DFT results

At the DD-RSH-CAM level, F on O's site in rutile SnO2 [P42/mnm] (remark: further charges may be stable) shows a donor ionization energy (0/1+) of 0.03 eV.

At the r2SCAN with HSE06 band edges level, V on Ca's site in Ca2VO4Cl [Pbcm] (site 4d at 0.36 0.53 0.25) shows an Ec − ε(2+/3+) of 4.59 eV, an ε(1+/2+) − Ev of 1.38 eV, an Ec − ε(1+/2+) of 3.55 eV, an ε(0/1+) − Ev of 2.86 eV and a donor ionization energy (0/1+) of 2.07 eV.

According to r2SCAN with HSE06 band edges, substitutional Tm on the Ca site (Tm_Ca) in monoclinic GaBiCa2O6 [P2_1/c, #14] (remark: further charges may be stable; 4f levels left out) has a donor ionization energy (0/1+) of 0.02 eV.

According to DD-RSH-CAM, interstitial Au (Au_i) in InP has a donor ionization energy (0/1+) of 0.00 eV.

According to r2SCAN+rVV10 with HSE06 band edges, interstitial O in Te2SO7 [Pmn21] (remark: The perfect crystal gains by a distortion that a defect or a carrier set off in another calculation, so it is probably unstable at 0 K, and these numbers are for the undistorted form) has an Ec − ε(1+/2+) of 3.79 eV, an ε(0/1+) − Ev of 1.09 eV, a donor ionization energy (0/1+) of 3.36 eV, an ε(2-/0) − Ev of 1.66 eV and an Ec − ε(2-/0) of 2.79 eV.

At the r2SCAN with HSE06 band edges level, the Sr self-interstitial (Sr_i) in monoclinic SrBa5O6 [C2/m, #12] (remark: further charges may be stable) shows an Ec − ε(1+/2+) of 0.01 eV, an ε(0/1+) − Ev of 3.48 eV and a donor ionization energy (0/1+) of 0.00 eV.

At the r2SCAN with HSE06 band edges level, Nb vacancy in Nb9O21(PO4) [I-4] (site 8g at 0.11 0.67 -0.0) (remark: By its imaginary polar vibration the perfect crystal would distort at 0 K, and these numbers are for the undistorted form) shows a donor ionization energy (0/1+) of 2.45 eV, an acceptor ionization energy (1-/0) of 1.60 eV, an Ec − ε(1-/0) of 2.08 eV, an ε(5-/1-) − Ev of 2.04 eV and an Ec − ε(5-/1-) of 1.65 eV.

According to r2SCAN with HSE06 band edges, substitutional C on the O site (C_O) in β-SbO2 [C2/c, #15] (8f site at (0.19, 0.45, 0.68)) has an Ec − ε(3+/4+) of 3.11 eV, an Ec − ε(2+/3+) of 3.03 eV, an ε(0/2+) − Ev of 1.56 eV and an Ec − ε(0/2+) of 1.95 eV.

At the r2SCAN with HSE06 band edges level, the O self-interstitial (O_i) in wolframite-type VInO4 shows an Ec − ε(2+/3+) of 2.38 eV, an ε(1+/2+) − Ev of 0.86 eV, an Ec − ε(1+/2+) of 2.18 eV, an ε(0/1+) − Ev of 1.12 eV and a donor ionization energy (0/1+) of 1.92 eV.

At the r2SCAN with HSE06 band edges level, substitutional vanadium on the Pb site in palmierite (K2PbS2O8) (remark: further charges may be stable) shows an Ec − ε(2+/3+) of 5.62 eV, an ε(1+/2+) − Ev of 1.24 eV, an Ec − ε(1+/2+) of 4.82 eV, an ε(0/1+) − Ev of 2.70 eV and a donor ionization energy (0/1+) of 3.37 eV.

At the r2SCAN+rVV10 with HSE06 band edges level, substitutional Ta on the W site (Ta_W) in monoclinic WO8P2 [C2/m, #12] shows a donor ionization energy (0/1+) of 3.13 eV, an acceptor ionization energy (1-/0) of 1.27 eV and an Ec − ε(1-/0) of 2.33 eV.

According to r2SCAN with HSE06 band edges, Fe on Mg's site in inverse spinel MgGa2O4 [Imma] has an Ec − ε(2+/3+) of 4.31 eV, an ε(1+/2+) − Ev of 1.24 eV, an Ec − ε(1+/2+) of 3.31 eV, an ε(0/1+) − Ev of 3.50 eV and a donor ionization energy (0/1+) of 1.05 eV.

At the r2SCAN with HSE06 band edges level, substitutional Li on the Cd site (Li_Cd) in rock-salt CdO (remark: further charges may be stable) shows an Ec − ε(1-/1+) of 0.82 eV.

At the r2SCAN with HSE06 band edges level, substitutional Cr on the Si site (Cr_Si) in rhombohedral BaSiF6 [R-3m, #166] shows an Ec − ε(1+/2+) of 9.95 eV, an ε(0/1+) − Ev of 1.75 eV, a donor ionization energy (0/1+) of 8.41 eV, an acceptor ionization energy (1-/0) of 3.94 eV and an Ec − ε(1-/0) of 6.23 eV.

According to r2SCAN with HSE06 band edges, Mn on Ta's site in CaBi2Ta2O9 [Cmc21] (remark: further charges may be stable) has an Ec − ε(3-/2-) of 1.09 eV.

According to DD-RSH-CAM, Cr on Mg's site in Li4Ca2MgSi2N6 [C2/m] (remark: further charges may be stable) has an Ec − ε(1+/2+) of 5.52 eV, an ε(0/1+) − Ev of 1.51 eV, a donor ionization energy (0/1+) of 4.03 eV and an acceptor ionization energy (1-/0) of 5.46 eV.